DFT results

monoclinic silica (SiO2) [C2/m, No. 12] by r²SCAN => electron m* at 6° relative to the c axis 0.66 m_0, m_e* along b 0.67 m_0, electron effective mass at 6° from the normal to the bc plane 0.74 m_0; vs experiment: SiO2 (amorphous): electron mass = 0.5 m_e (film, tunnelling effective mass, thermally grown thin oxide, Fowler-Nordheim tunnelling)
β-silver cadmium iodide [I-42m, No. 121], ε_biax = -1.2% in the (100) plane by GGA-PBEsol => lowest optical phonon frequency at Γ (imaginary shown as negative) 31.80 1/cm, ⟨ε_∞⟩ 5.119, directionally averaged long-wavelength refractive index 2.262
trigonal Br8Ga2InNa [P-3, No. 147] by HSE => calculated bandgap 4.83 eV
tetragonal AgCuIn2Te4 [I-42m, No. 121] by r2SCAN+rVV10 => bulk/shear modulus ratio 2.82, longitudinal acoustic velocity 3.46 km s⁻¹, shear wave velocity 1.70 km s⁻¹, mean sound velocity v_m 1.91 km s⁻¹, Debye characteristic temperature 180 K, minimum lattice thermal conductivity κ_min 0.38 W m⁻¹ K⁻¹
film of tetragonal Pd4S(100) on cubic ZrO2(110) by r2SCAN+rVV10 with HSE06 band edges (remark: this method failed a lab check: a barrier's change between two metals on one substrate) => n-type SBH 2.11 eV, p-type SBH 2.89 eV
monoclinic K2P2S7Sm [C2, No. 5] by r2SCAN+rVV10 and r2SCAN => α_e 3.23, binding energy of the electron polaron 78 meV, polaron-renormalized electron effective mass 2.4 m_0, dimensionless Fröhlich hole–phonon coupling constant 3.47, stabilisation energy of the hole polaron 84 meV, effective mass of the hole polaron 3.2 m_0
monoclinic HfMo3O6 [C2/m, No. 12] by r²SCAN => atomic volume 12.3 Å3/atom
Suzuki phase CdCl8Na6, Cd_{Na} by r2SCAN with HSE06 band edges => no. of unpaired electrons for defect charge +1 0.00, no. of unpaired electrons for defect charge 0 1, no. of unpaired electrons for defect charge -1 0.00